Simulation summary

Fe4Ni5 (No. 71) was studied in PBEsol, where its net magnetisation equals 13.62 μB per formula unit.

Ni10SnSi (C2/m) was studied in HSE06 (remark: doubtful: the cell isn't fully relaxed; another spin order may be lower), where its net magnetisation equals 6.22 μB per formula unit.

CaMgGe3 (No. 223) was studied in r2SCAN, where its net magnetisation equals 0.00 μB per formula unit.

Rb2Te2 (No. 55) was studied in vdW-DF-cx, where its net magnetisation equals 0.00 μB per formula unit.

Within PBEsol, KBaAgVSe4 (No. 82) (remark: another spin order may be lower) is found to have a net magnetisation of 1.00 μB per formula unit.

SnGeTe2 (No. 8) was studied in r2SCAN+rVV10, where its net magnetisation equals 0.00 μB per formula unit.

Within r2SCAN, ZrTaN3 (No. 148) is found to have a net magnetisation of 0.00 μB per formula unit.

Within HSE06, UAu2 (No. 63) (remark: another spin order may be lower) is found to have a net magnetisation of 3.28 μB per formula unit.